DFT results

## RbNdTeSe (space group R3m)
r2SCAN+rVV10 results
m_n* parallel to the (001) plane: 0.45 mₑ
electron effective mass along the c axis: 0.74 mₑ

## Rb2Ge3Br8 (space group C2/m)
r2SCAN+rVV10 results
electron mass parallel to the b-axis: 0.36 mₑ
electron effective mass along the c axis: 0.59 mₑ
effective mass of electrons normal to the (100) plane: 2.2 mₑ

## BaCuFeF7 (space group Cc)
r2SCAN+U results
electron mass in a direction 8° away from the perpendicular to the b–c plane: 38 mₑ

## GdHS (space group P6_3/mmc)
r²SCAN results
m_n* parallel to the (001) plane: 0.51 mₑ
electron effective mass along the c axis: 0.68 mₑ

## CsNbSe3 (space group Cmc2_1)
r2SCAN+rVV10 results
electron effective mass along the c axis: 0.44 mₑ
electron effective mass along [100]: 3.3 mₑ
electron mass parallel to the b-axis: 5.4 mₑ

## Na2Si2Se5 (space group Cmcm)
r2SCAN+rVV10 results
electron effective mass along [100]: 0.51 mₑ
electron mass parallel to the b-axis: 0.86 mₑ
electron effective mass along the c axis: 1.7 mₑ

## GeOF2 (space group P21)
r2SCAN+rVV10 results
electron mass parallel to the b-axis: 0.54 mₑ
effective electron mass at 4° to the ab-plane normal: 0.58 mₑ
electron effective mass along a direction 4° from [100]: 0.64 mₑ

## ZrSnBr6 (space group C2/m)
r2SCAN+rVV10 results
electron m* at 2° relative to [101]: 0.55 mₑ
electron m* at 3° relative to [10−1]: 5.5 mₑ
electron mass parallel to the b-axis: 8.6 mₑ